{"formula": "Cs2Cd2S3", "sg": "C2/m", "xc": "AMSET without the carriers' screening of phonons (r2SCAN's bands fitted to HSE06's, with spin-orbit coupling)", "mobility of holes at 900 K by AMSET [cm²/(V s)]": 0.0, "peak power factor with holes at 900 K by AMSET [μW/(cm K²)]": 1.3, "Seebeck coefficient with 10¹⁹ holes per cm³ at 900 K by AMSET [μV/K]": 533, "peak figure of merit with holes at 900 K for an assumed lattice": 0.11, "mobility of holes at 900 K by AMSET along the second-best axis [cm²/(V s)]": 0.0, "rate at which polar phonons scatter holes in the pure crystal at 900 K [per ps]": 1624.6}